Crystal	Space group	Theory	Remark	Result
AuPt5	Cmmm	r²SCAN	-	cell volume V 188.1 Å³; number of atoms in the cell 12
MgZn2HgSTe3	Pm	SOGGA	-	unit cell volume 224.1 Å³; number of atoms in the cell 8
Zr4RuCu	Cmmm	PBEsol	-	volume of the conventional unit cell 223.1 Å³; number of formula units Z 2; volume per atom 18.59 Å³
InAu2Cu	P4/mmm	r²SCAN	-	unit cell volume (Z = 1) 68.15 Å³
Ni2SnO4	Fd-3m	r²SCAN	not the ground state	cell volume V 620.3 Å³; number of atoms in the cell 56; volume per atom 11.08 Å³
YLa3O6	R-3	MACE-MPA-0 (machine-learned potential)	-	cell volume V (hexagonal axes) 1066 Å³; number of atoms in the cell 60
NiO	Fm-3m	PBEsol	not the ground state	conventional cell volume (Z = 4) 69.45 Å³
Li4NH	I41/a	CHGNet 0.3.0 (machine-learned potential)	-	volume of the conventional unit cell 233.6 Å³; number of atoms in the cell 24; volume per atom 9.731 Å³
P2Se5	P2_1/c	HSE06	-	conventional cell volume 922.6 Å³; number of atoms in the cell 28
GaIn3P4	P-43m	LDA	-	cell volume V 188.1 Å³; number of formula units Z 1
SnLa2BaO6	R3	PET-MAD-S 1.6 (machine-learned potential)	-	conventional cell volume (hexagonal axes) 506.8 Å³; number of formula units Z 3
Pu2Ni2In	P4/mbm	r²SCAN	-	unit cell volume (Z = 2) 198.3 Å³
Ba2Sb3	Immm	r²SCAN+rVV10	-	cell volume (Z = 2) 357.2 Å³; volume per atom 35.72 Å³
GaZnLiGeP2S2	P-42_1m	HSE06	-	unit-cell volume (16 atoms) 322.2 Å³
Au3FeF7	Cmmm	PBEsol	-	volume of the conventional unit cell (Z = 2) 367.3 Å³
Cr2V	Fd-3m	r²SCAN	-	unit cell volume (24 atoms) 294.1 Å³
KTaO3	Pm-3m	PET-OMat-S (machine-learned potential)	-	unit cell volume (5 atoms) 65.29 Å³
CoSn4	Ccce	LDA	-	cell volume V 426.5 Å³; number of atoms in the cell 20
hcp Li	P6_3/mmc	PBEsol	-	unit cell volume (2 atoms) 40.18 Å³; volume per atom 20.09 Å³
CrHf5N6	C2/m	PBEsol	not the ground state	volume of the conventional unit cell 264.0 Å³; number of formula units Z 2
KRbIn2As2O	Cm	PBEsol	-	unit-cell volume (Z = 2) 368.0 Å³
SrCuSi2	P21/m	r²SCAN	-	conventional cell volume 154.1 Å³; number of formula units Z 2
SnH2	I4/mmm	SevenNet-l3i5 (machine-learned potential)	doubtful	unit cell volume 78.73 Å³; number of formula units Z 2
TiCl4	P2/c	PET-OMat-S+D3(BJ) (machine-learned potential)	-	unit cell volume (Z = 2) 248.8 Å³